First-principles data

MgMnCu4Zn2 (space group P4/mmm, tetragonal) was studied in SCAN, where its net moment equals 0.00 μB/formula unit.

ScHfSn (space group P63/mmc, hexagonal) was studied in r2SCAN meta-GGA, where its net moment equals 0.64 μB/formula unit.

BiCrS2Br2 (space group Pmm2, orthorhombic) was studied in r2SCAN meta-GGA (remark: another spin order may be lower), where its net moment equals 3.0 μB/formula unit.

Within vdW-DF-cx, Tl2O (space group P-3m1) is found to have a net moment of 0.00 μB/formula unit.

SrBi5O9 (space group P1) was studied in r2SCAN+rVV10, where its net moment equals 0.00 μB/formula unit.

HeAlF3 (space group Pm-3m, cubic) was studied in r2SCAN+rVV10, where its net moment equals 0.00 μB/formula unit.

LaZrF7 (space group P21, monoclinic) was studied in PBE0, where its net moment equals 0.00 μB/formula unit.

Within DFT (PBEsol), CuIrTe2 (space group P-3m1) is found to have a net moment of 0.00 μB/formula unit.

Rb2HgPdBr6 (space group I4/mmm) was studied in r2SCAN+rVV10, where its net moment equals 0.00 μB/formula unit.

Cu2CdO2 (space group C222, orthorhombic) was studied in HSE06 hybrid DFT, where its net moment equals 0.00 μB/formula unit.

SmTi4N6 (space group C2/m, monoclinic) was studied in r2SCAN meta-GGA (remark: 4f moments left out), where its net moment equals 0.00 μB/formula unit.

TlZr2O2 (space group I4/mmm) was studied in r2SCAN meta-GGA, where its net moment equals 0.00 μB/formula unit.

Sb4O5Cl2 (space group P21/c) was studied in rev-vdW-DF2, where its net moment equals 0.00 μB/formula unit.

Within DFT (PBEsol), ScMn5 (space group F-43m, cubic) (remark: not the ground state) is found to have a net moment of 2.87 μB/formula unit.

Within r2SCAN+D4, Bi2Pt2AuTe4 (space group P-3m1) is found to have a net moment of 0.00 μB/formula unit.

Within r2SCAN meta-GGA, BeSiN2 (space group P3m1, trigonal) is found to have a net moment of 0.00 μB/formula unit.

Within r2SCAN meta-GGA, CuNi2O4 (space group Fd-3m, cubic) is found to have a net moment of 1.00 μB/formula unit.

BaCoF4 (space group Cmc21, orthorhombic) was studied in revPBE+D3 (remark: in its own antiferromagnetic order), where its net moment equals 0.00 μB/formula unit.

Within HSE06 hybrid DFT, SrBiO2Br (space group Cmcm) is found to have a net moment of 0.00 μB/formula unit.

AgAu2BiO (space group P4/nmm) was studied in r2SCAN+rVV10, where its net moment equals 0.00 μB/formula unit.

YMn2C2 (space group I4/mmm, tetragonal) was studied in r2SCAN meta-GGA (remark: doubtful: it relaxed to a cell whose proportions differ from the given one's by over 8%; another spin order may be lower), where its net moment equals 2.99 μB/formula unit.

CsRbNiO2 (space group Cmcm, orthorhombic) was studied in HSE06 hybrid DFT (remark: another spin order may be lower), where its net moment equals 2.0 μB/formula unit.

Within r2SCAN+rVV10, BiCu3O4 (space group P21/m, monoclinic) is found to have a net moment of 0.00 μB/formula unit.

Within r2SCAN+rVV10, LaSbSe (space group I4/mmm, tetragonal) is found to have a net moment of 0.00 μB/formula unit.